Simulation summary

Formula  Space group  System  Theory  Remark  Result  experiment
tetragonal AcSBr  P4/nmm  +1.2% [001] uniaxial strain  r2SCAN  -  static dielectric constant ε_0 12  -
monoclinic TaNbO₅  Cc  -  r2SCAN  signs depend on the cell's orientation  e31 coefficient -1.38 C/m²; e32 coefficient 1.34 C/m²; e33 coefficient 2.38 C/m²; e35 coefficient -1.95 C/m²  -
trigonal Sc₃SI₄Br₃  P3m1  -  r2SCAN+rVV10  -  effective mass of holes in the a–b plane 1.1 m_0; hole effective mass along the c axis 5.4 m_0  -
tetragonal Tl₂AsF₅  I4mm  -  PBEsol  -  hole eff. mass (directional harmonic avg.) 3.756 m_0  -
Sc6AsP2S3  C2/m  -  r2SCAN  -  bandwidth of hyperbolic dispersion 0.00 eV; average interband ε₂ between 800 and 2500 nm 3.9  -
orthorhombic Sc₅Mg₄Zn₂  Pbam  -  r2SCAN  -  heat of formation -0.2 eV per atom  -
usovite-type Ba₂CaMnFe₂F₁₄  -  -  r2SCAN+U shifted to the HSE06 gap  -  calculated offset of the absorption onset above the band gap 0.01 eV; E_onset (direct absorption, α = 10/μm) 2.75 eV; linear absorption coefficient (direct transitions, 589 nm) 0.00 per μm; photovoltaic efficiency limit of a 0.5 μm film from direct optical transitions 4.5 %  -
tetragonal BaSbS₂F  P4/nmm  -  r2SCAN  -  E above hull 96 meV atom⁻¹; E_coh 4.16 eV per atom; ρ 4.73 g/cm^3; formation energy per atom including spin-orbit coupling -1.881 eV per atom  -
monoclinic Ca₂P₂Se₆  P2₁/c  -  HSE06  -  calculated VBM–CBM gap 3.2 eV  -
crystalline Hf₃ZrC₄ on a-HfO₂, interfacial oxygen 4.5 nm⁻²  -  -  r2SCAN  a learned potential made the glass; this method failed its lab check  gate electrode EWF 3.387 eV  -
cubic Cs₂Ba₂(CO₃)₃  I2₁3  -  r2SCAN  -  phonon cut-off frequency ν_max 1488 1/cm; highest LO phonon frequency at Γ 1484 1/cm; phonon band centre 463 1/cm; equivalent Debye temperature for the first phonon frequency moment 888 K; largest gap in the phonon spectrum 444 1/cm; vibrational zero-point energy 86.1 meV atom⁻¹  -
rhombohedral Sr₆Mn₅O₁₅  R32  -  r2SCAN+U  -  modulus of rigidity 55.0 GPa; Young modulus 142 GPa; Poisson's ratio ν 0.29; ρ 5.16 g/cm^3; modulus of hydrostatic compression 110 GPa; universal elastic anisotropy index 0.78  -
orthorhombic Y₂Ni₂In  Cmmm  -  r2SCAN  -  Y-4d N(E_F) per eV per Y atom 0.48; Ni-3d N(E_F) per eV per Ni atom 0.41; In-5s N(E_F) per eV per In atom 0.041; In-5p N(E_F) per eV per In atom 0.44  -
amorphous La₂O₃  -  Y_La center  HSE06  this method missed its lab check; a learned potential made the glass  trap level σ over sites (vertical transition +1 → 0, energies from E_v) 0.11 eV  -
monoclinic InGa₅P₆  Pm  Liᵢ× center, 24-site supercell, all Δμ = 0 relative to the elemental phases  HSE06  doubtful: it includes the strain energy of another functional's geometry  ΔE_f 0.9 eV  -
amorphous germanium-antimony-sulfur (8 at.% Ge, 55 at.% Sb and 37 at.% S)  -  -  r2SCAN+rVV10  a learned potential made the glass  specific heat capacity in the harmonic approximation at 500 K 0.288 J/g·K; specific heat capacity in the harmonic approximation at 600 K 0.290 J/g·K  -
CrB-type vanadium monoboride  Cmcm  -  r2SCAN  -  electrical resistivity at 300 K 10 uOhm cm  resistivity 35 μΩ cm (approximate)
Mg(0001)/molybdenum disilicide-type MoSi₂(001) interface  -  -  r2SCAN+rVV10  -  work of separation 1.98 J/m^2; work of adhesion (capped at twice the metal surface energy) 1.33 J/m^2; contact angle 0 degrees; interface spacing 2.08 Å  -
Mn2Ir  I4/mmm  (001) surface  r2SCAN  -  vacuum work function 3.9 eV  -
AgAl3As2Te2  P-4m2  Al vacancy, site 2f at 0.5 0.5 0.28  r2SCAN+rVV10 with HSE06 band edges  -  unpaired-spin count for q = +1 0.00; unpaired-spin count for q = -3 0.00  -
CsCl-type cobalt monosilicide  -  strained +2.25% in shear between [001] and [110]  PBEsol  -  magnetization M 0.2 μ_B/atom  -
tetragonal CuAlGeTe₄  I4̄  -  r2SCAN + spin-orbit coupling  The undoped crystal's own electrons and holes change the coefficient by 10 μV/K or more up to 10¹⁸ per cm³ at 300 K, up to 10¹⁹ at 600 K and up to 10²⁰ at 900 K, and the second set's often at heavier doping and lower temperature too. Those values hang on the gap, and on giving electrons and holes the same relaxation time. r2SCAN usually makes a gap too narrow. HSE06 gives these bands a gap of 0.56 eV  intrinsic σ/τ along the a axis at room temperature 0.037 ×10¹⁸ per Ω m s; intrinsic σ/τ along the a axis at 600 K 0.47 ×10¹⁸ per Ω m s; intrinsic σ/τ along the a axis at 900 K 1.6 ×10¹⁸ per Ω m s; undoped electrical conductivity over relaxation time along the c axis at room temperature 0.033 ×10¹⁸ per Ω m s; undoped electrical conductivity over relaxation time along the c axis at 600 K 0.51 ×10¹⁸ per Ω m s; undoped electrical conductivity over relaxation time along the c axis at 900 K 1.7 ×10¹⁸ per Ω m s  -
orthorhombic TiNiRuZn  Pmmm  -  r2SCAN  -  real part of the dielectric function at 633 nm 8.7; imaginary relative permittivity (2nk) at 633 nm 37  -
Rb2UO2Se2  C2/m  -  r2SCAN+rVV10  -  number of electrons in occupied 2p states per O atom 4.4; centre of gravity of the occupied O 2p states with respect to the top of the valence band -3.77 eV; number of electrons in occupied 4p states per Se atom 4.7; centre of gravity of the occupied Se 4p states with respect to the top of the valence band -0.85 eV  -
tetragonal MoRu  P4/nmm  -  PBEsol  -  calculated VBM–CBM gap 0.0 eV  Mo0.5Ru0.5 (alloy): band gap 0 eV (a metal, no gap)
trigonal Rb₄InHf₃SbO₁₂  P3m1  -  G0W0 with spin-orbit coupling  -  calculated VBM–CBM gap 5.4 eV  -
ScHfS3  P21/m  -  r2SCAN  -  Fermi-level density of states g(E_F) in the presence of SOC 0.54 per eV per atom; cohesive energy per atom with spin-orbit coupling (SOC) 5.69 eV per atom  -
Fe11Co2Rh3  Pm-3m  (211) surface  r2SCAN  -  surface energy 2.6 J/m^2  -
orthorhombic HfSnO₄  Cmmm  Hᵢ center  r2SCAN with HSE06 band edges  -  (+1/0) charge transition level above the VBM 4.10 eV; donor ionization energy (+1/0) 0.02 eV  -
tetragonal MgIn₂Ga  P4/mmm  -  r2SCAN  -  V_zz(Mg) -0.13 ×10²¹ V/m²; magnesium electric field gradient (EFG) asymmetry parameter 0.00; absolute value of the nuclear quadrupole coupling constant of magnesium 0.640 MHz; Mg NQR frequency ν_NQR (highest line) 0.192 MHz; V_zz(In) 3.55 ×10²¹ V/m²; indium electric field gradient (EFG) asymmetry parameter 0.59  -
triclinic InSe₃  P1  valence-band holes  r2SCAN + spin-orbit coupling  The undoped crystal's own electrons and holes change the coefficient by 10 μV/K or more up to 10¹⁹ per cm³ at 900 K, and the second set's often at heavier doping and lower temperature too. Those values, of which some even have their sign reversed, hang on the gap, and on giving electrons and holes the same relaxation time. r2SCAN usually makes a gap too narrow. HSE06 gives these bands a gap of 1.40 eV  thermopower at 900 K for a doping level of 1e+18 cm⁻³ -40 uV/K; thermopower at 900 K for a doping level of 1e+19 cm⁻³ 510 uV/K; thermopower at 900 K for a doping level of 1e+20 cm⁻³ 348 uV/K; thermopower at 900 K for a doping level of 1e+21 cm⁻³ 158 uV/K  -
perovskite sodium zinc fluoride  -  -  r2SCAN  -  absolute value of the nuclear quadrupole coupling constant of zinc 1.30 MHz; Zn NQR frequency ν_NQR (highest line) 0.351 MHz  -